Calculated properties

compound; symmetry; case; experiment; functional; remark; result
RhPS4; No. 12; -; -; DFT-PBE; -; volume 23.8 Å3/atom
CuO; P42/mmc; -; -; DFT-HSE06; -; theoretical direct gap E_g^dir 3.09 eV
half-Heusler HfPtGe; -; +2.4% [001] uniaxial strain, lateral dimensions fixed; -; HSE06@PBE; -; theoretical energy band gap 1.27 eV
SnSeTe; -; sheet, two layers, parallel, Te over Sn; -; PBE+D3(BJ); -; "N(E) within ~0.2 eV of E_F 0.398 states/eV per atom; interlayer binding energy of the bilayer 0.367 J m⁻²"
antifluorite dipotassium telluride; -; biaxially strained by -2% in the (001) plane; -; DFT-PBE; doubtful; hole effective mass (harmonic mean over directions) 6.189 mₑ
yttrium gallium aluminum nitride YGa2AlN4; No. 35; -; -; DFT-PBE; -; volume 12.9 Å3/atom
calcium molybdenum oxide CaMo2O4; No. 141; -; -; r²SCAN+U; -; theoretical energy band gap 3.22 eV
scheelite-type CaZnF4; -; -; -; r²SCAN+rVV10; -; total magnetic moment per atom 0.00 μB per atom
CaPd2Si2; I4/mmm; on the lattice of CaNi2Si2; -; DFT-PBE; -; N(E) within ~0.2 eV of E_F 0.530 states/eV per atom
B4 zinc monoxide; -; biaxially strained by +1.2% in the (0001) plane; unstrained ZnO (P63mc): band gap = 3.2 eV (300 K); SCAN; -; theoretical energy band gap 1.18 eV
cesium thorium chloride Cs2ThCl6; No. 164; -; -; DFT-HSE06; -; "theoretical direct gap E_g^dir 6.34 eV; theoretical SOC-corrected band gap 6.29 eV"
sodium arsenide Na3As7; No. 160; -; -; G0W0 with spin-orbit coupling; -; theoretical energy band gap 0.96 eV
BaAg2GeS4; No. 121; -; density = 4.93 g/cm³ (tetragonal, calculated from X-ray cell); r²SCAN+rVV10; -; "ρ 4.95 g/cc; signed distance to the hull of all other phases (positive above) -31 meV per atom; atomization energy per atom 4.05 eV/atom"
bismuth tellurium chloride (BiTeCl); No. 156; -; -; r²SCAN+D4; -; "ρ 6.16 g/cc; signed distance to the hull of all other phases (positive above) -32 meV per atom"
LiMgN; F-43m; -; -; rev-vdW-DF2; -; E_form -0.77 eV/atom
AgFeCl3; R3c; -; -; DFT-r2SCAN; -; volume 21.1 Å3/atom
tungsten molybdenum rhenium sulfide W2MoReS8; No. 25; -; -; r²SCAN+rVV10; -; theoretical energy band gap 0.00 eV
gallium hafnium nitride Ga3HfN4; No. 156; -; -; DFT-r2SCAN; -; total magnetic moment per atom 0.00 μB per atom
Cs3LuGe3O9; No. 63; -; -; DFT-r2SCAN; -; theoretical energy band gap 3.83 eV
hexagonal Li3Sb; P63/mmc; -; -; PET-OMAD-S (machine-learned potential); -; E_form -0.65 eV/atom
rocksalt barium monosulfide; -; +1.5% biaxial strain in (111), no Poisson relaxation; unstrained BaS (NaCl structure, Fm-3m): smallest direct gap = 3.94 eV (2 K, at X); DFT-PBEsol; -; theoretical minimum vertical band gap 2.155 eV
Y-Pt-Sn compound YPtSn; No. 189; -; -; DFT-r2SCAN; -; "ρ 10.30 g/cc; atomization energy per atom 5.54 eV/atom; D(E_F) 0.30 per eV per atom"
lanthanum palladium selenide La2PdSe4; No. 14; -; -; r²SCAN+rVV10; -; theoretical direct gap E_g^dir 0.58 eV
barium cadmium tungsten oxide Ba2CdWO6; No. 146; -; -; DFT-HSE06; -; volume 16.1 Å3/atom